| compound | space group | theory | remark | −ΔE_rxn with H2O(s) [eV per molecule] |
|---|---|---|---|---|
| hexagonal TiU3Sb5 | P63/mcm | r2SCAN+rVV10 | - | 2.11 |
| orthorhombic FeUSi2 | Immm | r2SCAN meta-GGA | the crystal is unstable | 4.45 |